ZrSiO4 (zirconium silicate) in P2_1/c
functional: DFT (r2SCAN)
cell volume (Z = 2): 120.6 Å³
volume per atom: 10.05 Å³

Cs3PaSe4 in Cmmm
functional: r²SCAN+rVV10
volume of the unit cell (Z = 2): 619.0 Å³
volume per atom: 38.69 Å³

Mo3Te2Se4 in Cm
functional: rev-vdW-DF2
unit cell volume (18 atoms): 398.9 Å³
volume per atom: 22.16 Å³

Zr2Ta3NbN2 in P4mm
functional: DFT (r2SCAN)
cell volume V: 123.1 Å³
number of formula units Z: 1

KAg11V4O16 in Pbca
functional: HSEsol
cell volume V (128 atoms): 1815 Å³

Ca2FeF6 in Immm
functional: DFT (r2SCAN)
unit cell volume: 224.5 Å³
number of formula units Z: 2
volume per atom: 12.47 Å³

Sc2Co4BCSi2 in Amm2
functional: PET-OMat-S (machine-learned potential)
cell volume (Z = 2): 230.8 Å³

RhCo4Ga5 in P4/mmm
functional: PET-OMat-S (machine-learned potential)
volume of the conventional unit cell: 124.0 Å³
number of atoms in the cell: 10
volume per atom: 12.40 Å³

Ir2Si in Pnma
functional: PET-MAD-S 1.6 (machine-learned potential)
unit cell volume: 161.2 Å³
number of formula units Z: 4
volume per atom: 13.43 Å³

ordered Cd0.2Zn0.8O in R3m
functional: PET-OMAD-S (machine-learned potential)
unit cell volume (hexagonal axes): 376.8 Å³
number of atoms in the cell: 30

Ba3NiRu2Ir3As6 in F222
functional: DFT (r2SCAN)
volume of the unit cell (60 atoms): 1281 Å³

CdHgS2 in P3m1
functional: DFT (PBEsol)
unit cell volume (8 atoms): 200.3 Å³
volume per atom: 25.03 Å³

MgAg2Se4 in I4_1/a
functional: DFT (r2SCAN)
cell volume: 629.1 Å³
number of formula units Z: 4
volume per atom: 22.47 Å³

infinite-layer CaCuO2
functional: DFT (PBEsol)
cell volume (Z = 1): 45.88 Å³

InGa3PAs3 in Pm
functional: PBE+D3(BJ)
cell volume: 189.4 Å³
number of formula units Z: 1
volume per atom: 23.68 Å³

Li4BaB2N4 in P-1
functional: DFT (r2SCAN)
volume of the conventional unit cell: 252.1 Å³
number of atoms in the cell: 22

Ga2Zr2TeSe in P4mm
functional: r²SCAN+rVV10
unit-cell volume (6 atoms): 123.4 Å³

CsMo3Te3 in P63/m
functional: DFT (r2SCAN)
unit cell volume (14 atoms): 426.4 Å³

CuRhS2 in R-3m
functional: DFT (r2SCAN)
unit-cell volume (hexagonal axes, Z = 3): 217.8 Å³

villiaumite (sodium fluoride)
functional: DFT (PBEsol)
cell volume V (8 atoms): 100.2 Å³
volume per atom: 12.53 Å³

TaMoC2 in P4/mmm
functional: DFT (PBE)
conventional cell volume (4 atoms): 43.29 Å³

Fe3PtPd4 in Pmmm
functional: DFT (PBEsol)
volume of the conventional unit cell: 109.3 Å³
number of formula units Z: 1
volume per atom: 13.66 Å³

Pb2MgMoO6 in Fm-3m
functional: revPBE+U
unit cell volume: 530.8 Å³
number of formula units Z: 4
volume per atom: 13.27 Å³

LaGaO3 (lanthanum gallate) in Imma
functional: r²SCAN+D3(BJ)
unit-cell volume (20 atoms): 233.6 Å³

Ni2Cu in P-3m1
functional: revTPSS
volume of the unit cell (3 atoms): 31.77 Å³

Ni3Cu13 in C2/m
functional: DFT (r2SCAN)
unit-cell volume (Z = 2): 357.4 Å³

Pb2In2O5 in Immm
functional: SOGGA
unit cell volume (Z = 2): 433.4 Å³

LiYS2 in R-3m
functional: DFT (r2SCAN)
unit cell volume (hexagonal axes): 245.2 Å³
number of atoms in the cell: 12

CaLaCoNbO6 in Pc
functional: r²SCAN+U
cell volume V (20 atoms): 248.2 Å³
volume per atom: 12.41 Å³

TiV3O8 in C2/m
functional: DFT (PBEsol)
volume of the unit cell (Z = 2): 235.3 Å³

Yb3P2S8 in P-3m1
functional: r²SCAN+rVV10
volume of the conventional unit cell (Z = 1): 344.6 Å³

AlB2-type VB2 in P6/mmm
functional: LAK
unit cell volume (Z = 1): 23.72 Å³